Simulation summary

* RbAgI2O6 (Pm): DFT-HSE06 cell volume 192.1 Å³, number of formula units Z 1
* In (Im-3m): r2SCAN+rVV10 volume of the unit cell 52.10 Å³, number of atoms in the cell 2, volume per atom 26.05 Å³
* Na2In2SiS6 (Cc): SCAN cell volume V 1096 Å³, number of formula units Z 4, volume per atom 24.91 Å³
* AlAsS4 (I-4): rev-vdW-DF2 cell volume V (12 atoms) 280.6 Å³
* GdYCu2O4 (R-3m): DFT-r2SCAN cell volume (hexagonal axes, Z = 3) 375.8 Å³
* ε-Cu3Sb (Pmmn): DFT-r2SCAN unit cell volume 116.6 Å³, number of formula units Z 2
* MgY3Al2 (P4/mmm): DFT-HSE06 unit-cell volume (Z = 1) 147.4 Å³
* BaPtTeO6 (P312): DFT-r2SCAN cell volume V (9 atoms) 139.5 Å³
* CsKPdO2 (C2/m): MACE-MPA-0 (machine-learned potential) volume of the unit cell 407.4 Å³, number of formula units Z 4
* TaZr2Mo5 (I4/mmm): PET-OMAD-S (machine-learned potential) unit cell volume 269.1 Å³, number of atoms in the cell 16
* Cr4CoRh (F-43m): DFT-r2SCAN unit-cell volume 280.5 Å³, number of atoms in the cell 24
* ScCo2Pb (Fm-3m): DFT-PBEsol cell volume V (16 atoms) 239.7 Å³
* SrSc2HfO6 (R-3): DFT-r2SCAN volume of the conventional unit cell (hexagonal axes, Z = 3) 453.1 Å³
* ScCuGe (P-6m2): DFT-r2SCAN unit cell volume (Z = 2) 97.98 Å³
* Sr7Mg16NiO24 (P1): PBE0 unit-cell volume (48 atoms) 582.7 Å³
* Cd3HgTe4 (P-43m): DFT-PBEsol volume of the conventional unit cell 273.9 Å³, number of formula units Z 1, volume per atom 34.23 Å³
* SrInAlGe2 (P3m1): DFT-r2SCAN volume of the unit cell 125.1 Å³, number of formula units Z 1
* ordered Sn0.5Ge0.5 (R-3m): MS0 unit cell volume (hexagonal axes, 12 atoms) 347.3 Å³
* Na2SnBr6 (P-31m): r2SCAN+rVV10 volume of the unit cell (9 atoms) 278.1 Å³, volume per atom 30.90 Å³
* rock-salt AgF (Fm-3m): DFT-PBEsol cell volume V 116.3 Å³, number of atoms in the cell 8
* Cs3Au2I (P4/mmm): SevenNet-0 (machine-learned potential) volume of the conventional unit cell (6 atoms) 270.9 Å³
* W2As2IBr (Pm): r2SCAN+D3(BJ) volume of the unit cell 267.4 Å³, number of formula units Z 2
* Nb2CuSn (P4/mmm): HSE12s cell volume (4 atoms) 68.46 Å³
* Y8TaV7O32 (I-4): B3LYP unit cell volume 1170 Å³, number of formula units Z 2